Computed values

HfTe (space group P4/nmm), scheme: MBD-FI, parts: layers by HSE06+MBD-FI (on r2SCAN+rVV10's structures) → exfoliation energy in HSE06+MBD-FI 42.6 meV/Å²
β-gallium(II) sulfide (space group P63/mmc, No. 194), scheme: MBD-FI, parts: layers by HSE06+MBD-FI (on r2SCAN+rVV10's structures, with its gain from restacking) → exfoliation energy in HSE06+MBD-FI 12.6 meV/Å²